Crystal & Symmetry & Functional & Volume [Å³/atom] \\
\hline
hexagonal NbZrN2 & #187 & GGA-PBEsol & 11.0 \\